Zn4Cd3Se7 in R3m, No. 160 by HSEsol+SOC -> conventional cell volume (hexagonal axes, Z = 3) 1035 Å³, volume per atom 24.64 Å³
Ga2BN3 in Imm2 by PET-OMat-S (machine-learned potential) -> volume of the conventional unit cell (Z = 2) 114.9 Å³
ThAl2C in R-3m by MACE-MPA-0 (machine-learned potential) -> unit cell volume (hexagonal axes, Z = 9) 682.1 Å³
IrLi in P-6m2, No. 187 by r2SCAN -> unit cell volume (Z = 1) 26.50 Å³, volume per atom 13.25 Å³
Ac2Zr3O9 in P-1 by r2SCAN -> unit cell volume (Z = 2) 398.2 Å³, volume per atom 14.22 Å³
MnBi3O6 in Cmc2_1, No. 36 by r2SCAN+U -> unit cell volume (40 atoms) 597.2 Å³
BaSrTi2O6 in P4/mmm by PBEsol -> unit cell volume (10 atoms) 121.9 Å³
D022 Al3Zr by PBEsol -> unit cell volume 138.3 Å³, number of formula units Z 2